Computed values

compound; symmetry; theory; remark; result
KTlSiF6; P312, no. 149; r²SCAN; -; "unit cell volume (9 atoms) 160.1 Å³; volume per atom 17.79 Å³"
BaPdAgZn; R3m, no. 160; GGA-PBEsol; -; "cell volume (hexagonal axes) 286.2 Å³; number of atoms in the cell 12"
CuNi3In4; Im-3m, no. 229; HSE12; -; "unit cell volume 246.3 Å³; number of atoms in the cell 16"
NiCrO3; R32, no. 155; r2SCAN+rVV10; -; unit cell volume (hexagonal axes, 30 atoms) 278.7 Å³
Ag2ZnSiSe2Te2; C2, no. 5; HSE; -; "conventional cell volume 434.2 Å³; number of atoms in the cell 16; volume per atom 27.14 Å³"
C15 HoRh2; -; PET-OMat (a learned potential that was trained on PBE), at its own relaxed structure and not DFT's; -; unit cell volume (Z = 8) 425.0 Å³
HfTi4N4; I4/m, no. 87; r²SCAN; -; unit-cell volume (18 atoms) 197.1 Å³
Ti3Rh3As2Te; Imm2, no. 44; r²SCAN; -; unit cell volume (Z = 2) 317.9 Å³
In5Al; C2/m, no. 12; HSE; doubtful: it relaxed to a cell whose proportions differ from the given one's by over 8%; cell volume V (12 atoms) 301.1 Å³
AgAu4I4Cl; I212121, no. 24; r²SCAN; -; "volume of the unit cell 1510 Å³; number of atoms in the cell 40; volume per atom 37.75 Å³"
Fe8Sn; I4/mmm, no. 139; r²SCAN; doubtful: it relaxed to a cell whose proportions differ from the given one's by over 8%; "cell volume V 233.0 Å³; number of atoms in the cell 18"
Cs2AlBS4; P2/c, no. 13; r2SCAN+rVV10; -; volume of the unit cell (Z = 2) 448.6 Å³